DFT results

compound  space group  functional  result
chromium trifluoride  R-3c, rhombohedral  DFT-PBE  unit cell volume (hexagonal axes, 24 atoms) 301.7 Å³
LaScAl2O6  I-42m, tetragonal  revTPSS  unit cell volume (20 atoms) 204.8 Å³; volume per atom 10.24 Å³
CsCuHfS3  Cmcm, orthorhombic  DFT-r2SCAN  unit cell volume 570.7 Å³; number of atoms in the cell 24
NdFe2Si2  I4/mmm, tetragonal  PET-OMat-S (machine-learned potential)  unit cell volume (Z = 2) 157.2 Å³
β-tellurium(I) iodide  C2/m, monoclinic  r2SCAN+rVV10  unit cell volume (Z = 8) 619.7 Å³; volume per atom 38.73 Å³
In2P2S2Te5Se  P1, triclinic  DFT-r2SCAN  unit cell volume 393.0 Å³; number of atoms in the cell 12; volume per atom 32.75 Å³
γ-cuprous bromide  F-43m, cubic  r2SCANh  unit cell volume (Z = 4) 182.3 Å³; volume per atom 22.79 Å³
ThCoPb  P-62m, hexagonal  DFT-r2SCAN  unit cell volume 197.3 Å³; number of formula units Z 3
GaAlO3  R-3c, rhombohedral  PET-OMat-S (machine-learned potential)  unit cell volume (hexagonal axes) 285.6 Å³; number of atoms in the cell 30; volume per atom 9.518 Å³
Zn2V4O9  P-1, triclinic  r2SCAN+U  unit cell volume 302.1 Å³; number of formula units Z 2; volume per atom 10.07 Å³
CrV2O6  P42/mnm, tetragonal  r2SCAN+U  unit cell volume (18 atoms) 175.9 Å³
Ni3Sb  P63/mmc, hexagonal  DFT-PBEsol  unit cell volume 99.55 Å³; number of atoms in the cell 8; volume per atom 12.44 Å³
MnZn2  Fd-3m, cubic  DFT-r2SCAN  unit cell volume 345.1 Å³; number of formula units Z 8
Sc3AlO  Pm-3m, cubic  r2SCAN-L  unit cell volume (Z = 1) 83.19 Å³
Y3NbO7  Cmcm, orthorhombic  DFT-r2SCAN  unit cell volume 574.3 Å³; number of formula units Z 4
Rb2PdF6  Fm-3m, cubic  DFT-PBEsol  unit cell volume 628.1 Å³; number of formula units Z 4
SbBrF2  P21/c, monoclinic  r2SCAN+D4  unit cell volume 348.3 Å³; number of atoms in the cell 16
Mo2AsP  Pmn21, orthorhombic  SG4  unit cell volume 119.5 Å³; number of formula units Z 2
Li3AlAs2  I-42d  DFT-r2SCAN  unit cell volume (24 atoms) 425.5 Å³
Tl2ReTcS4  P1, triclinic  r2SCAN+rVV10  unit cell volume 560.2 Å³; number of formula units Z 3; volume per atom 23.34 Å³
KAu5  P6/mmm  PET-OMat-S (machine-learned potential)  unit cell volume (Z = 1) 133.2 Å³
BaNa6As  R-3m, rhombohedral  DFT-PBEsol  unit cell volume (hexagonal axes, 24 atoms) 816.9 Å³
Sr2RhH6  Fm-3m, cubic  DFT-r2SCAN  unit cell volume 437.8 Å³; number of atoms in the cell 36; volume per atom 12.16 Å³
magnesium selenide  P63/mmc, hexagonal  r2SCAN+rVV10  unit cell volume (Z = 2) 97.09 Å³; volume per atom 24.27 Å³